Calculated properties

formula & symmetry & theory & result \\
\hline
Cd2BeO3 & Pmc21 & r²SCAN & cell volume V (Z = 8) 534.2 Å³; volume per atom 11.13 Å³ \\
Na3LuBrCl5 & P1 & GGA-PBEsol & cell volume V (Z = 1) 264.5 Å³; volume per atom 26.45 Å³ \\
cubic dysprosium dihydride & - & GGA-PBEsol & cell volume V (12 atoms) 140.4 Å³ \\
CdInO(BO3) & Pnma & r²SCAN & cell volume V (Z = 4) 332.4 Å³; volume per atom 11.87 Å³ \\
Cu3Sn intermetallic & I4/mmm & HSE12 & cell volume V 115.4 Å³; number of atoms in the cell 8 \\
Ru5Cu2Ni intermetallic & R-3m & MACE-MPA-0 (machine-learned potential) & cell volume V (hexagonal axes) 314.9 Å³; number of formula units Z 3; volume per atom 13.12 Å³ \\
Ca3Pr2Pb4 intermetallic & P21/c & r²SCAN & cell volume V (Z = 2) 569.2 Å³ \\
MgHgSeTe & Cm & r²SCAN & cell volume V 247.8 Å³; number of formula units Z 2 \\
Y4Al5Zn intermetallic & Amm2 & HSE & cell volume V (20 atoms) 447.2 Å³ \\
Cd4SnS4Se & R3m & GGA-PBEsol & cell volume V (hexagonal axes, 30 atoms) 626.5 Å³; volume per atom 20.88 Å³ \\
Y3Ti2Al9 intermetallic & Immm & r²SCAN & cell volume V (28 atoms) 550.8 Å³ \\
WTiCGe & R3m & GGA-PBE & cell volume V (hexagonal axes, Z = 3) 163.7 Å³ \\
LaYMg6 intermetallic & R-3m & r²SCAN & cell volume V (hexagonal axes) 605.0 Å³; number of atoms in the cell 24; volume per atom 25.21 Å³ \\
LiCuHBr & P3m1 & GGA-PBEsol & cell volume V 57.76 Å³; number of atoms in the cell 4 \\
Ga6AsP2Sb3 & C2/m & BEEF-vdW & cell volume V 519.9 Å³; number of formula units Z 2 \\
InAuCuSn intermetallic & P3m1 & r²SCAN & cell volume V (Z = 1) 81.45 Å³ \\
GeSbTe3 & R3m & r2SCAN+D4 & cell volume V (hexagonal axes, Z = 3) 454.8 Å³ \\
TaMoSi4C6 & P3m1 & GGA-PBEsol & cell volume V 135.9 Å³; number of atoms in the cell 12; volume per atom 11.32 Å³ \\
Co3GeSi4 & R3 & r2SCAN+rVV10 & cell volume V (hexagonal axes, Z = 3) 286.9 Å³ \\
C18H18N6O12 & P-1 & r2SCAN+rVV10 & cell volume V (54 atoms) 524.3 Å³; volume per atom 9.710 Å³ \\
hcp holmium & - & DFT-LDA & cell volume V (2 atoms) 55.86 Å³ \\
wurtzite GaSb & P63mc & GGA-PBEsol & cell volume V 114.2 Å³; number of formula units Z 2; volume per atom 28.56 Å³ \\
Co2FeGa & Fm-3m & GGA-PBEsol & cell volume V 179.1 Å³; number of formula units Z 4 \\
Heusler ErPd2Sn & - & SevenNet-l3i5 (machine-learned potential) & cell volume V 309.3 Å³; number of atoms in the cell 16 \\